First-principles data

| compound | symmetry | theory | remark | result |
|---|---|---|---|---|
| Y5MgPd6 | Immm | r2SCAN | - | volume of the unit cell 495.6 Å³; number of formula units Z 2 |
| Ag2BrCl | R-3m | HSE06 | - | volume of the unit cell (hexagonal axes) 280.6 Å³; number of formula units Z 3; volume per atom 23.38 Å³ |
| Ti4N3 | Pm-3m | r2SCAN | - | volume of the unit cell (7 atoms) 74.97 Å³ |
| C18H10Cl4N2 | P-1 | r2SCAN+rVV10 | - | volume of the unit cell 784.7 Å³; number of formula units Z 2 |
| ZrSnSe2Te2 | C2/m | PBEsol | - | volume of the unit cell 336.6 Å³; number of formula units Z 2 |
| Y-Th compound YTh3 | Pm-3m | r2SCAN+rVV10 | - | volume of the unit cell 126.8 Å³; number of formula units Z 1; volume per atom 31.69 Å³ |
| Ba-Pt-Ga compound BaPt2Ga2 | P4/nmm | r2SCAN+D3(BJ)+SOC | - | volume of the unit cell 205.6 Å³; number of atoms in the cell 10 |
| Sc-Rh-Al compound Sc6Rh2Al | Immm | r2SCAN | - | volume of the unit cell 744.1 Å³; number of formula units Z 4 |
| Au-In compound AuIn | P63/mmc | LDA | - | volume of the unit cell 84.55 Å³; number of formula units Z 2 |
| HfTiSn2 | P4/mmm | r2SCAN-L | - | volume of the unit cell 82.81 Å³; number of atoms in the cell 4; volume per atom 20.70 Å³ |
| SrTl2S2 (strontium thallium sulfide) | R-3m | r2SCAN+rVV10+SOC | - | volume of the unit cell (hexagonal axes) 430.7 Å³; number of formula units Z 3; volume per atom 28.71 Å³ |
| SnTi3O8 (tin titanium oxide) | P3m1 | SevenNet-l3i5 (machine-learned potential) | - | volume of the unit cell (12 atoms) 311.1 Å³ |
| Rh-Nb-Al compound Rh2NbAl | I4/mmm | revTPSS | - | volume of the unit cell (8 atoms) 117.0 Å³ |
| elemental iron (Fe) | Fm-3m | PBEsol | doubtful | volume of the unit cell (4 atoms) 39.43 Å³ |
| Ba2BN2Br | R-3m | r2SCAN | - | volume of the unit cell (hexagonal axes, 18 atoms) 458.8 Å³ |
| Dy5Ga3O12 (dysprosium gallium oxide) | Ia-3d | r2SCAN | - | volume of the unit cell 2062 Å³; number of atoms in the cell 160; volume per atom 12.89 Å³ |
| Ga4Bi3Sb | P-43m | mBEEF | - | volume of the unit cell (8 atoms) 250.0 Å³ |
| Al4As3Bi | P3m1 | PBE+D3 | - | volume of the unit cell 203.4 Å³; number of atoms in the cell 8 |
| lead bromoiodide (PbIBr) | Pnma | r2SCAN+rVV10 | - | volume of the unit cell (Z = 4) 403.7 Å³ |
| Ti-Ta-Ir compound Ti5TaIr6 | Immm | r2SCAN | - | volume of the unit cell (24 atoms) 359.5 Å³ |
| Zr4TiN5 (zirconium titanium nitride) | R-3m | r2SCAN | - | volume of the unit cell (hexagonal axes) 347.3 Å³; number of formula units Z 3; volume per atom 11.58 Å³ |
| SrNiSi2 (strontium nickel silicide) | R3m | mBEEF | - | volume of the unit cell (hexagonal axes) 231.3 Å³; number of atoms in the cell 12; volume per atom 19.27 Å³ |
| In2NbO5 (indium niobium oxide) | P63/mmc | r2SCAN | - | volume of the unit cell 235.7 Å³; number of formula units Z 2; volume per atom 14.73 Å³ |
| 1T-titanium(IV) selenide | - | PBE+D3(BJ) | - | volume of the unit cell 61.36 Å³; number of formula units Z 1; volume per atom 20.45 Å³ |